Simulation summary

Within r²SCAN, Al3 Ge3 Sr1 (space group R3̄) is found to have an ε2^inter(0.5 eV) of 15, an ε2^inter(0.75 eV) of 12, an ε2^inter(1 eV) of 11, an ε2^inter(1.25 eV) of 11, an ε2^inter(1.5 eV) of 7.5 and an ε2^inter(2 eV) of 4.0.

Within r²SCAN, Co2 Si2 Th1 (space group I4/mmm) is found to have an ε2^inter(3 eV) of 11 and an ε2^inter(5 eV) of 10.

Within r²SCAN, Ir2HfAl (space group P4/mmm) is found to have an ε2^inter(3 eV) of 15 and an ε2^inter(5 eV) of 11.

Ca2Au2Hg3 (space group Cmmm) was studied in r²SCAN, where its ε2^inter(0.5 eV) equals 69, its ε2^inter(0.75 eV) equals 42, its ε2^inter(1 eV) equals 41, its ε2^inter(1.25 eV) equals 27, its ε2^inter(1.5 eV) equals 27 and its ε2^inter(2 eV) equals 17.

C2 Ge1 Ti4 Zn1 (space group P6̄m2) was studied in r²SCAN, where its ε2^inter(3 eV) equals 12 and its ε2^inter(5 eV) equals 11.

Ru5 Sn1 Ti4 (space group P4/mmm) was studied in r²SCAN, where its ε2^inter(0.5 eV) equals 19, its ε2^inter(0.75 eV) equals 21, its ε2^inter(1 eV) equals 17, its ε2^inter(1.25 eV) equals 19, its ε2^inter(1.5 eV) equals 26 and its ε2^inter(2 eV) equals 35.

Within r2SCAN+rVV10, Co1 Se1 Te1 (space group P3m1) is found to have an ε2^inter(3 eV) of 9.4 and an ε2^inter(5 eV) of 6.3.

Ba1 O1 Si1 Sr2 (space group P4/mmm) was studied in r2SCAN+rVV10, where its ε2^inter(0.5 eV) equals 9.6, its ε2^inter(0.75 eV) equals 8.6, its ε2^inter(1 eV) equals 8.5, its ε2^inter(1.25 eV) equals 8.5, its ε2^inter(1.5 eV) equals 9.3 and its ε2^inter(2 eV) equals 9.6.